Simulation summary

Q: What does r²SCAN+D3(BJ)-ATM give for Hg4CdSeTe4 in R3m?
A: The conventional cell volume (hexagonal axes, 30 atoms) is 1013 Å³.

Q: What does r²SCAN+rVV10 give for AlGeI4Br2 in I-42m?
A: The unit-cell volume (Z = 4) is 1878 Å³ and the volume per atom is 58.68 Å³.